Simulation summary

When MnIrCuGa (space group F-43m, no. 216) is calculated with DFT-r2SCAN, the Mn 3d partial density of states at the Fermi level per eV per Mn atom is 0.30, the Ir 5d partial density of states at the Fermi level per eV per Ir atom is 0.36, the Cu 3d partial density of states at the Fermi level per eV per Cu atom is 0.096, the Ga 4s partial density of states at the Fermi level per eV per Ga atom is 0.032 and the Ga 4p partial density of states at the Fermi level per eV per Ga atom is 0.29.

When Cs2Na(CO3)2 (space group R-3m, no. 166) is calculated with DFT-r2SCAN, the C 2p partial density of states at the Fermi level per eV per C atom is 0.001 and the O 2p partial density of states at the Fermi level per eV per O atom is 1.32.

We ran DFT-r2SCAN on LaMnCoP2 (space group I-4m2, no. 119) and found that its La 5d partial density of states at the Fermi level per eV per La atom is 0.48, its La 4f partial density of states at the Fermi level per eV per La atom is 0.097, its Mn 3d partial density of states at the Fermi level per eV per Mn atom is 0.55, its Co 3d partial density of states at the Fermi level per eV per Co atom is 0.98 and its P 3p partial density of states at the Fermi level per eV per P atom is 0.19.

We ran r2SCAN+rVV10 on Ba2Au2Sb (space group C2/m, no. 12) and found that its Ba 5d partial density of states at the Fermi level per eV per Ba atom is 0.39, its Au 5d partial density of states at the Fermi level per eV per Au atom is 0.047, its Sb 5s partial density of states at the Fermi level per eV per Sb atom is 0.022 and its Sb 5p partial density of states at the Fermi level per eV per Sb atom is 0.47.

When Dy2Fe14Al3 (space group R-3m) is calculated with DFT-r2SCAN, the Dy 5d partial density of states at the Fermi level per eV per Dy atom is 0.67, the Fe 3d partial density of states at the Fermi level per eV per Fe atom is 0.85 and the Al 3p partial density of states at the Fermi level per eV per Al atom is 0.31.

We ran DFT-r2SCAN on MgIr2 (space group P63/mmc, no. 194) and found that its Ir 5d partial density of states at the Fermi level per eV per Ir atom is 0.95.